Computed values

When Bi4Ta2O11 (space group P-1, no. 2) is calculated with DFT-HSE06, the magnetization M is 0.00 Bohr magnetons per atom.
When Na4Ca(CN2)3 (space group Im-3m, no. 229) is calculated with DFT-r2SCAN, the magnetization M is 0.00 Bohr magnetons per atom.
When Ba23AgW7TcO48 (space group R3) is calculated with r²SCANh, the magnetization M is 0.00 Bohr magnetons per atom.
We ran DFT-r2SCAN on Ce7Ni3 (space group P63mc, no. 186) (remark: in its own antiferromagnetic order) and found that its magnetization M is 0.00 Bohr magnetons per atom.